## Sc2VNiO6 [P21/c, no. 14]
PBEsol+DMFT results
largest lasting moment of a d shell in the paramagnet: 1.832 μB
largest instantaneous moment of a d shell: 1.886 μB